DFT results

formula & space group & case & method & result \\
\hline
PtGeTe & P213 & - & r²SCAN & bulk modulus 121 GPa \\
orthorhombic SnGaI$_{2}$Cl & Cmcm & - & r²SCAN+rVV10 & formation energy -0.60 eV/atom \\
orthorhombic BiSb$_{3}$ & Pmm2 & - & r²SCAN+rVV10 & states at the Fermi level per eV per atom of its element (Bi 6s) 0.009; states at the Fermi level per eV per atom of its element (Bi 6p) 0.069; states at the Fermi level per eV per atom of its element (Sb 5s) 0.011; states at the Fermi level per eV per atom of its element (Sb 5p) 0.052 \\
trigonal TiCr$_{3}$Te$_{6}$ & P-31m & - & r²SCAN with spin-orbit coupling, self-consistent & self-consistent anisotropy constant K in r2SCAN -3.78 MJ/m³; self-consistent anisotropy energy per magnetic atom in r2SCAN -1.508 meV \\
DyNi2Si & #166 & - & r²SCAN & volume 15.7 Å³/atom \\
orthorhombic CsOH·2H$_{2}$O & Pca2$_{1}$ & - & r²SCAN & electron density of states mass 0.44 m_e; effective density of conduction states at 300 K 7.4e+18 per cm³; distance to the next conduction band 0.85 eV; hole mass 41 m_e; hole density of states mass 22 m_e; effective density of valence states at 300 K 2.6e+21 per cm³ \\
monoclinic PaAgLi$_{2}$S$_{4}$ & P2/m & - & r²SCAN & electrons per atom (filled shells, Ag 4d) 9.8; band centre from the valence band top (filled shells, Ag 4d) -3.47 eV; electrons per atom (filled shells, Pa 6d) 2.7; electrons per atom (filled shells, Pa 5f) 1.7; band centre from the valence band top (filled shells, Pa 5f) -2.14 eV; electrons per atom (filled shells, S 3p) 4.7 \\
trigonal Zn$_{2}$Ti$_{8}$C$_{3}$N$_{3}$ & P-3m1 & - & r²SCAN & electrons per atom (filled shells, N 2p) 4.2; band centre from the Fermi level (filled shells, N 2p) -5.46 eV \\
(1 1 0) tetragonal Ga$_{5}$Pd surface & I4/mcm & terminated by Ga over PdGa and, on the other side, terminated by 2 Ga over Ga & r²SCAN & mean surface energy 0.70 J/m²; mean tensile surface stress averaged over directions 1.6 N/m \\
Cs6K3AlSb4 & P63/mmc & - & r²SCAN+rVV10 & mean Bader charge (Cs) 0.66 e; mean Bader charge (K) 0.72 e; mean Bader charge (Al) 1.38 e; mean Bader charge (Sb) -1.88 e \\
orthorhombic ordered Rb$_{1.5}$Li$_{0.5}$Se & Ibam & - & r²SCAN+rVV10 & formation energy -1.26 eV/atom \\
K2CuFeCl6 & Fm-3m & - & r²SCAN with spin–orbit coupling & orbital moments (spins along c, Cu) 0.009 μB; orbital moments (spins along a, Cu) 0.003 μB \\